When a neutral native Sr interstitial in rhombohedral SrAg3Se3 (space group #148) (28-atom cell, from the pure elements) is calculated with DFT-r2SCAN, the formation enthalpy is -5.75 eV.
We ran DFT-r2SCAN on a neutral O vacancy in Zn2Ti3O8 (space group P4332) (site 8c at 0.39 0.39 0.39, O-rich) and found that its formation enthalpy is 5.31 eV.
We ran DFT-r2SCAN on a neutral Ge antisite on the Hf site (site 2 of 2) in monoclinic Hf3GeO8 (space group #10) (24-atom cell, from the pure elements) and found that its formation enthalpy is 6.59 eV.
We ran DFT-PBEsol on a neutral C interstitial in Ti3Cu (space group Pm-3n) (32-atom cell, Ti-rich) and found that its formation enthalpy is 0.38 eV.
When a neutral H interstitial in La2PtPdP2 (space group P-6m2) (24-atom cell, from the pure elements) is calculated with SCAN (remark: doubtful: it includes the strain energy of another functional's geometry), the formation enthalpy is 0.08 eV.
We ran r2SCAN+D3(BJ) on a neutral Pd vacancy (14-fold site) in YPd8Cu4 (space group C2/m) (26-atom cell, from the pure elements) (remark: doubtful: it includes the strain energy of another functional's geometry) and found that its formation enthalpy is 1.73 eV.
We ran r2SCAN+rVV10 on a neutral O interstitial in AgNiTe2 (space group R-3m) (28-atom cell, from the pure elements) (remark: doubtful: it includes the strain energy of another functional's geometry) and found that its formation enthalpy is -0.98 eV.
When a neutral Ga antisite on the Si site in tetragonal PtGaSi (space group #129) (24-atom cell, from the pure elements) is calculated with MACE-MPA-0 (machine-learned potential), the formation enthalpy is -0.29 eV.
When the neutral O vacancy in fluorite PuO2 (24-atom cell, O-rich) is calculated with DFT-HSE06 (remark: doubtful: it includes the strain energy of another functional's geometry), the formation enthalpy is -0.61 eV.
We ran r2SCAN+rVV10 on the neutral P vacancy (8-fold site) in monoclinic ordered Rb1.5K0.5CuP (space group #6) (32-atom cell, from the pure elements) (remark: doubtful: it includes the strain energy of another functional's geometry) and found that its formation enthalpy is 3.94 eV.
We ran DFT-r2SCAN on the neutral Mn vacancy (8-fold site) in trigonal MnFeSi (space group #156) (36-atom cell, from the pure elements) (remark: not the ground state; doubtful) and found that its formation enthalpy is 0.73 eV.
We ran r2SCAN+D3(BJ)-ATM on a neutral Rh antisite on the Hf site in tetragonal HfRh6Ga (space group #123) (32-atom cell, from the pure elements) and found that its formation enthalpy is 3.28 eV.
When a neutral Te antisite on the Zn site (next to 3 Se and 1 Te) in rhombohedral ordered ZnSe0.5Te0.5 (space group #160) (28-atom cell, from the pure elements) is calculated with DFT-PBEsol, the formation enthalpy is 2.82 eV.
When the neutral Te vacancy (site 2 of 2) in rhombohedral ordered ZnS0.4Se0.2Te0.4 (space group #160) (40-atom cell, from the pure elements) is calculated with r2SCAN+SOC (remark: doubtful: it includes the strain energy of another functional's geometry), the formation enthalpy is 3.05 eV.
When the neutral O vacancy in monoclinic SrMnGe2O6 (space group #15) (O-rich) is calculated with r2SCAN+U, the formation enthalpy is 3.56 eV.
We ran rMS-RPBEl on a neutral Nb antisite on the Sc site in tetragonal ScNb2Si2 (space group #127) (30-atom cell, from the pure elements) (remark: doubtful: it includes the strain energy of another functional's geometry) and found that its formation enthalpy is 0.04 eV.
When the neutral Ni vacancy (next to 6 Au and 6 Ni) in trigonal Ni7Au2 (space group #162) (27-atom cell, Au-rich) is calculated with DFT-PBEsol, the formation enthalpy is 0.93 eV.
When the neutral Ge vacancy in rhombohedral YRhAl4Ge2 (space group #166) (32-atom cell, from the pure elements) is calculated with r2SCAN+SOC, the formation enthalpy is 2.35 eV.
When the neutral Au vacancy in tetragonal Sr2PtAuN (space group #123) (30-atom cell, from the pure elements) is calculated with DFT-PBEsol, the formation enthalpy is 1.05 eV.
When a neutral Ta antisite on the Se site (next to 1 Sn and 2 Ta) in monoclinic HfTa2SnSe8 (space group #10) (36-atom cell, from the pure elements) is calculated with optB88-vdW (remark: doubtful: it includes the strain energy of another functional's geometry), the formation enthalpy is 2.40 eV.
When the neutral Au vacancy in cubic Au3In (space group #221) (32-atom cell, Au-rich) is calculated with PET-OMat-S (machine-learned potential), the formation enthalpy is -0.03 eV.
When the neutral Pt vacancy (site 3 of 4) in tetragonal HfPt9Sn2 (space group #123) (24-atom cell, from the pure elements) is calculated with mBEEF (remark: doubtful: it includes the strain energy of another functional's geometry), the formation enthalpy is 1.08 eV.
When the neutral Ca vacancy in monoclinic Ca2MgAgCd2As4 (space group #12) (Ca-rich) is calculated with DFT-r2SCAN, the formation enthalpy is 4.93 eV.
We ran MACE-MPA-0 (machine-learned potential) on the neutral B vacancy (site 3 of 3) in orthorhombic HfFeB4 (space group #65) (24-atom cell, from the pure elements) and found that its formation enthalpy is 1.62 eV.
When a neutral Mg-on-Ag antisite in BaMg2Ag4 (space group I4/mmm) (28-atom cell, from the pure elements) is calculated with r2SCAN+D3(BJ), the formation enthalpy is 0.27 eV.
When a neutral Ag vacancy (5-fold site) in Ba2YAg3Bi4 (space group P-4m2) (30-atom cell, from the pure elements) is calculated with SevenNet-0 (machine-learned potential) (remark: doubtful: it relaxed to a cell whose proportions differ from the given one's by over 8%), the formation enthalpy is -0.21 eV.
We ran DFT-PBEsol on a neutral Pt antisite on the Ag site (site 3 of 7) in monoclinic Pt5Ag7 (space group #6) (36-atom cell, Pt-rich) and found that its formation enthalpy is 0.16 eV.
We ran PET-MAD-S 1.6 (machine-learned potential) on a neutral Pb vacancy (site 1 of 5) in Pb5Sn2Se6Te (space group P1) (28-atom cell, from the pure elements) and found that its formation enthalpy is 1.21 eV.
We ran MS0 on a neutral Cu interstitial in B6P5Sb (space group Cm) (48-atom cell, from the pure elements) (remark: doubtful: it includes the strain energy of another functional's geometry) and found that its formation enthalpy is 4.59 eV.
We ran BEEF-vdW on the neutral Pt vacancy (site 3 of 5) in tetragonal MoCrPt14 (space group #123) (32-atom cell, from the pure elements) (remark: doubtful: it includes the strain energy of another functional's geometry) and found that its formation enthalpy is 1.34 eV.
We ran DFT (LDA) on the neutral Si vacancy (site 6 of 7) in orthorhombic ordered Ge0.125Si0.875 (space group #31) (32-atom cell, Si-rich) (remark: doubtful: it includes the strain energy of another functional's geometry) and found that its formation enthalpy is 3.41 eV.
When the neutral S vacancy (next to 2 Sn and 1 Ti) in monoclinic TiSnTaS6 (space group #8) (27-atom cell, from the pure elements) is calculated with PET-OMat-S (machine-learned potential) (remark: doubtful: it includes the strain energy of another functional's geometry), the formation enthalpy is 0.82 eV.